Task: estimate the DFT-r2SCAN result for GaGeNi6 (space group Fm-3m, #225).
Answer: energy above the ground-state hull 1 meV per atom, cohesive energy of the solid 4.59 eV atom⁻¹, Fermi-level density of states 0.63 per eV per atom, bare Sommerfeld coefficient 11.84 mJ/(mol K²) and density 9.29 g/cm^3

Task: estimate the DFT-r2SCAN result for Ba5La (space group Cm, #8).
Answer: energy above the ground-state hull 44 meV per atom, cohesive energy of the solid 2.31 eV atom⁻¹, Fermi-level density of states 0.82 per eV per atom, bare Sommerfeld coefficient 11.64 mJ/(mol K²) and density 3.80 g/cm^3

Q: What does DFT-r2SCAN give for CuEu2KS6 (space group Fddd, #70)?
A: The energy above the ground-state hull is 34 meV per atom, the cohesive energy of the solid is 4.00 eV atom⁻¹, the Fermi-level density of states is 0.69 per eV per atom, the bare Sommerfeld coefficient is 16.2 mJ/(mol K²) and the density is 4.12 g/cm^3.

Task: estimate the r2SCAN+rVV10 result for Ag8BaTe6 (space group R-3, #148).
Answer: energy above the ground-state hull 84 meV per atom, cohesive energy of the solid 3.11 eV atom⁻¹, Fermi-level density of states 0.58 per eV per atom, bare Sommerfeld coefficient 20.6 mJ/(mol K²), density 6.95 g/cm^3 and E_form (SOC) -0.273 eV atom⁻¹